{"compound": "cubic Cu₃Ti₃N", "space_group": "No. 227", "method": "r2SCAN meta-GGA", "net magnetic moment μ [μ_B/atom]": 0.09}
{"compound": "rhombohedral Ni₃As₂O₈", "space_group": "No. 166", "method": "r²SCAN+U", "net magnetic moment μ [μ_B/atom]": 0.00}
{"compound": "orthorhombic Ir₃Fe", "space_group": "No. 69", "method": "DFT-LDA", "net magnetic moment μ [μ_B/atom]": 0.40}
{"compound": "hexagonal Co₁₂Ta₂P₇", "space_group": "No. 174", "method": "r2SCAN meta-GGA", "net magnetic moment μ [μ_B/atom]": 0.44}
{"compound": "orthorhombic TiGeO₄", "space_group": "No. 18", "method": "r²SCAN+rVV10", "net magnetic moment μ [μ_B/atom]": 0.00}
{"compound": "trigonal Nb₂AgS₄", "space_group": "No. 156", "method": "r²SCAN+rVV10", "net magnetic moment μ [μ_B/atom]": 0.00}
{"compound": "perovskite NiKF₃", "method": "PBE0", "remark": "in its own antiferromagnetic order", "net magnetic moment μ [μ_B/atom]": 0.00}
{"compound": "potarite (HgPd)", "method": "r2SCAN meta-GGA", "net magnetic moment μ [μ_B/atom]": 0.00}
{"compound": "orthorhombic Nb₂TaLiN₄", "space_group": "No. 51", "method": "r2SCAN meta-GGA", "net magnetic moment μ [μ_B/atom]": 0.00}
{"compound": "CuScHf3Ge4Se12", "space_group": "R3m", "method": "r²SCAN+D4", "net magnetic moment μ [μ_B/atom]": 0.00}
{"compound": "Cs2LiMnO4", "space_group": "Cmc21", "method": "r²SCAN+U", "net magnetic moment μ [μ_B/atom]": 0.00}
{"compound": "rhombohedral Ru₂TaZrBa₄O₁₂", "space_group": "No. 166", "system": "(0001) biaxial strain, ε = +1%", "method": "r²SCAN+D3(BJ)", "net magnetic moment μ [μ_B/atom]": 0.15}